[r²SCAN+rVV10] YRu3P4 (P21/c): volumetric mass density = 7.06 g/cm³, energy above the lowest-energy combination of other phases = 84 meV atom⁻¹, E_coh = 5.72 eV atom⁻¹, density of states at the Fermi level = 0.31 per eV per atom
[r²SCAN+rVV10] (HfO2)0.778(Ta2O5)0.067(ZrO2)0.111(La2O3)0.044 glass (remark: a learned potential made the glass): specific mass = 8.67 g/cm³
[PBEsol] Sr2Mn4PbSi3 (Amm2): volumetric mass density = 6.197 g/cm³, average nearest-neighbor distance = 2.546 angstrom, a-axis lattice constant = 5.803 angstrom, unit-cell edge length b = 5.746 angstrom, cell length c = 11.03 angstrom, mean bond length between the Pb site and its 4 nearest neighbours = 2.629 angstrom
[r2SCAN] ScGaHfO5 (Pm): volumetric mass density = 6.08 g/cm³, energy above the lowest-energy combination of other phases = 27 meV atom⁻¹, E_coh = 6.69 eV atom⁻¹
[r2SCAN] LaCu2Ga2 (I4/mmm): volumetric mass density = 7.32 g/cm³, bulk modulus of elasticity = 91.5 GPa, longitudinal speed of sound = 4.31 km s⁻¹, vt = 2.13 km s⁻¹, average acoustic velocity = 2.39 km s⁻¹, Debye temperature θD = 269 K
[r2SCAN] Y2MoN3 (C2/m): volumetric mass density = 6.78 g/cm³, energy above the lowest-energy combination of other phases = 19 meV atom⁻¹, E_coh = 6.22 eV atom⁻¹, density of states at the Fermi level = 0.06 per eV per atom
[r²SCAN+rVV10] (ZrO2)0.7(PbO)0.3 glass (remark: a learned potential made the glass): specific mass = 6.42 g/cm³
[r²SCAN+rVV10] (Al2O3)0.439(ZrO2)0.446(HfO2)0.115 glass (remark: a learned potential made the glass): specific mass = 4.66 g/cm³